Calculated properties

[DFT-r2SCAN] NASICON-type TlZr2(PO4)3: nearest-neighbour P–O distance = 1.53 Å, nearest-neighbour Zr–O distance = 2.07 Å, nearest-neighbour Tl–O distance = 2.93 Å
[DFT-r2SCAN] tetragonal Tm2Pd2Pb (space group No. 127): first-neighbor distance r(Pd–Pd) = 2.77 Å, nearest-neighbour Tm–Pd distance = 2.85 Å, nearest-neighbour Pd–Pb distance = 3.07 Å
[r2SCAN+U+rVV10] InCrBr6 (space group C2): nearest-neighbour Cr–Br distance = 2.52 Å, nearest-neighbour In–Br distance = 2.67 Å
[DFT-r2SCAN] rhombohedral YNi4As2 (space group No. 166): nearest-neighbour Ni–As distance = 2.33 Å, nearest-neighbour Y–As distance = 2.94 Å
[r2SCAN+rVV10] orthorhombic Y3BiSe (space group No. 62): nearest-neighbour Y–Se distance = 2.75 Å, nearest-neighbour Y–Bi distance = 3.22 Å
[r2SCAN+U] tetragonal iron(III) oxyfluoride (FeOF) (space group No. 92): nearest-neighbour Fe–O distance = 1.86 Å, nearest-neighbour Fe–F distance = 2.04 Å
[DFT-r2SCAN] hexagonal Y3Ga3AlGe2 (space group No. 189): nearest-neighbour Ga–Al distance = 2.71 Å, nearest-neighbour Ga–Ge distance = 2.75 Å, nearest-neighbour Y–Al distance = 2.90 Å
[r2SCAN+U] Cu2Fe2Ge4O13 (space group P21/m): nearest-neighbour Ge–O distance = 1.71 Å, nearest-neighbour Cu–O distance = 1.93 Å, nearest-neighbour Fe–O distance = 1.97 Å
[DFT-r2SCAN] RhHg2 (space group P4/mmm): nearest-neighbour Rh–Hg distance = 2.75 Å
[DFT-r2SCAN] monoclinic CuZn2AsO6 (space group No. 15): nearest-neighbour As–O distance = 1.77 Å, nearest-neighbour Cu–O distance = 1.86 Å, nearest-neighbour Zn–O distance = 1.93 Å
[DFT-r2SCAN] byströmite (magnesium antimonate): nearest-neighbour Sb–O distance = 1.98 Å, nearest-neighbour Mg–O distance = 2.05 Å
[DFT-r2SCAN] orthorhombic CuAu5Al4 (space group No. 71): nearest-neighbour Cu–Al distance = 2.41 Å, nearest-neighbour Au–Al distance = 2.54 Å
[DFT-r2SCAN] monoclinic Ti6FeNi5 (space group No. 10): nearest-neighbour Ti–Ni distance = 2.50 Å, nearest-neighbour Ti–Fe distance = 2.57 Å
[DFT-r2SCAN] monoclinic HfTa6Mo2 (space group No. 12): nearest-neighbour Ta–Mo distance = 2.73 Å, nearest-neighbour Hf–Mo distance = 2.89 Å
[DFT-r2SCAN] hexagonal close-packed elemental tin: first-neighbor distance r(Sn–Sn) = 3.34 Å
[DFT-r2SCAN] Nb2Pt (space group P42/mnm): first-neighbor distance r(Nb–Nb) = 2.54 Å, first-neighbor distance r(Pt–Pt) = 2.72 Å